{"formula": "tetragonal Y2CuAg", "sg": "P4/mmm", "xc": "r²SCAN", "dNN(Y–Ag) [angstrom]": 3.08, "dNN(Y–Cu) [angstrom]": 3.08}
{"formula": "monoclinic In3SiF7", "sg": "Cm", "xc": "HSE06", "calculated min. direct gap [eV]": 3.20, "calculated band gap with SOC [eV]": 2.56}
{"formula": "KAuS", "sg": "Cmcm", "case": "at 300 K", "xc": "r²SCAN+rVV10", "50% thermal conductivity accumulation frequency [cm⁻¹]": 32, "90% thermal conductivity accumulation frequency [cm⁻¹]": 105}
{"formula": "hexagonal Fe2Ga", "sg": "P63/mmc", "xc": "r²SCAN", "magnetic moment [μB per atom]": 1.73}